Simulation summary

Q: What does SevenNet-l3i5 (machine-learned potential) give for PtCuAl2 (I-4m2)?
A: The volume of the unit cell is 111.9 Å³ and the number of formula units Z is 2.

Task: estimate the rVV10 result for SnPbCdO₂Cl₂ (Cm, no. 8).
Answer: unit cell volume (Z = 2) 303.6 Å³

Task: estimate the DFT (r2SCAN) result for HfTiO₄ (Pmc2₁, no. 26).
Answer: cell volume (12 atoms) 220.8 Å³

Task: estimate the DFT (r2SCAN) result for Sc2MnRh5B2 (P4/mbm).
Answer: volume of the conventional unit cell 265.2 Å³, number of formula units Z 2 and volume per atom 13.26 Å³

Task: estimate the rev-vdW-DF2 result for PdMg₄ (Ccce, no. 68).
Answer: unit-cell volume (Z = 4) 441.2 Å³

Task: estimate the PET-OMat-S (machine-learned potential) result for Ge₂SnN₄ (Pm, no. 6).
Answer: cell volume V (14 atoms) 196.1 Å³ and volume per atom 14.01 Å³

Task: estimate the r2SCAN+rVV10 result for GeTe (R3̄m, no. 166).
Answer: conventional cell volume (hexagonal axes, Z = 6) 341.8 Å³ and volume per atom 28.48 Å³

Q: What does rev-vdW-DF2 give for GaCCl (P3̄m1, no. 164)?
A: The volume of the unit cell (6 atoms) is 92.85 Å³ and the volume per atom is 15.47 Å³.

Q: What does OFR2 give for ZrGe₂ (P4/nmm, no. 129)?
A: The cell volume V is 112.6 Å³ and the number of formula units Z is 2.

Task: estimate the optB86b-vdW result for Ca₃MgPBiI₂ (Pm, no. 6).
Answer: unit cell volume 250.3 Å³ and number of formula units Z 1

Task: estimate the r2SCAN+rVV10 result for Ti₂TaSn (P4/mmm, no. 123).
Answer: conventional cell volume 72.02 Å³ and number of atoms in the cell 4

Task: estimate the r2SCAN+rVV10 result for Li3YSb2 (P-3m1).
Answer: unit cell volume (Z = 1) 126.5 Å³

Q: What does DFT (LDA) give for anatase TiO2 (I41/amd)?
A: The cell volume is 132.3 Å³ and the number of formula units Z is 4.

Q: What does hybrid DFT (HSE06) give for CoNiGeSi3 (R3m)?
A: The cell volume V (hexagonal axes, Z = 3) is 234.7 Å³.

Q: What does DFT (r2SCAN) give for Ti4Si3GeSe4 (I-42m)?
A: The volume of the conventional unit cell (24 atoms) is 402.1 Å³.

Task: estimate the DFT (PBE) result for LuNiSi₂ (Cmcm, no. 63).
Answer: unit cell volume (16 atoms) 251.5 Å³ and volume per atom 15.72 Å³

Task: estimate the DFT (r2SCAN) result for Pd₈SnSb₂ (Cm, no. 8).
Answer: conventional cell volume 370.7 Å³ and number of atoms in the cell 22

Q: What does DFT (r2SCAN) give for Hf₂TiMoC₄ (C2/m, no. 12)?
A: The unit cell volume is 180.2 Å³ and the number of atoms in the cell is 16.

Task: estimate the RPBE result for Al₂SbAs (P4̄m2, no. 115).
Answer: volume of the unit cell (4 atoms) 109.4 Å³

Q: What does PET-MAD-S 1.6 (machine-learned potential) give for β-Sn₃N₄?
A: The unit cell volume is 234.6 Å³ and the number of atoms in the cell is 14.

Task: estimate the Stillinger-Weber (force field) result for Zn₂SSe (P4̄m2, no. 115).
Answer: unit cell volume (4 atoms) 85.91 Å³

Q: What does DFT (LDA) give for CsAgSe (P63/mmc)?
A: The unit-cell volume is 178.9 Å³ and the number of formula units Z is 2.

Task: estimate the HSE12s result for Cu3Pd (R-3m).
Answer: cell volume V (hexagonal axes) 157.4 Å³ and number of atoms in the cell 12

Task: estimate the PBE+U result for EuBiO₂Cl (Cmcm, no. 63).
Answer: unit cell volume 414.6 Å³ and number of atoms in the cell 20

Task: estimate the DFT (PBE) result for B2 TiFe.
Answer: conventional cell volume (Z = 1) 25.67 Å³

Q: What does hybrid DFT (HSE06) give for PbSnTe2 (R-3m)?
A: The cell volume (hexagonal axes, Z = 6) is 800.5 Å³ and the volume per atom is 33.35 Å³.

Q: What does r2SCAN+U give for LiMn₂F₇ (C2/c, no. 15)?
A: The unit cell volume (40 atoms) is 450.4 Å³.

Q: What does rVV10 give for tetragonal CeVO₄ (I4₁/amd, no. 141)?
A: The cell volume (Z = 4) is 355.7 Å³.

Task: estimate the PET-MAD-S 1.6 (machine-learned potential) result for PbZn₃S₂Se₂ (Pmm2, no. 25).
Answer: unit cell volume (Z = 1) 195.7 Å³

Task: estimate the r2SCAN+rVV10 result for Co₂AuSe₄ (Fd3̄m, no. 227).
Answer: volume of the unit cell 1044 Å³ and number of atoms in the cell 56

Q: What does DFT (r2SCAN) give for Ta₂RuPt (I4/mmm, no. 139)?
A: The volume of the unit cell is 127.3 Å³ and the number of atoms in the cell is 8.

Q: What does DFT (r2SCAN) give for NbMo2B6 (P6/mmm)?
A: The unit cell volume is 80.10 Å³ and the number of formula units Z is 1.